Simulation summary

CdMgO2 in I-42d, #122, pressurized to 12 GPa / DFT-HSE06 / calculated minimum vertical band gap 2.974 eV